DFT results

| Formula | Symmetry | Method | Result |
|---|---|---|---|
| orthorhombic Sr<sub>2</sub>Si | Pnma | HSE | cell volume 400.6 Å³; number of atoms in the cell 12; volume per atom 33.38 Å³ |
| CuIr2Sn2 | C2/m | HSE | cell volume (Z = 2) 176.9 Å³ |